Simulation summary

[r²SCAN] Al3Mn4Mo3Sc2C6 (P-62m): volume of the unit cell = 215.1 Å³, number of formula units Z = 1, volume per atom = 11.95 Å³
[GGA-PBEsol] zircon-type YAsO4 (I41/amd): cell volume V (Z = 4) = 314.3 Å³
[PET-OMAD-S (machine-learned potential)] Hg2MgSe3 (Immm): unit-cell volume = 265.7 Å³, number of atoms in the cell = 12, volume per atom = 22.14 Å³
[r²SCAN] ZrMgCu2O4 (Pbcm): unit cell volume (32 atoms) = 401.6 Å³
[LDA] SnGeO2 (P4/nmm): unit cell volume = 121.2 Å³, number of formula units Z = 2, volume per atom = 15.14 Å³
[GGA-PBE] Fe2CuS6 (Pmn21): unit cell volume (18 atoms) = 264.1 Å³
[r²SCAN] HfNbB2 (Amm2): volume of the unit cell = 97.00 Å³, number of formula units Z = 2, volume per atom = 12.12 Å³
[GGA-PBEsol] CaTiO3 (P4mm) (remark: doubtful: it relaxed to a cell whose proportions differ from the given one's by over 8%): unit cell volume (Z = 1) = 58.32 Å³, volume per atom = 11.66 Å³
[r²SCAN] Heusler GaTaNi2: cell volume V = 207.7 Å³, number of formula units Z = 4
[AM05] Au3Nb (P4/nmm): unit-cell volume (Z = 2) = 137.9 Å³, volume per atom = 17.24 Å³
[PET-OMat-S (machine-learned potential)] In3CuCo4 (P4/mmm): volume of the unit cell (Z = 1) = 114.8 Å³, volume per atom = 14.35 Å³
[GGA-PBEsol] BiInO4 (Cmcm): volume of the conventional unit cell = 366.5 Å³, number of formula units Z = 4, volume per atom = 15.27 Å³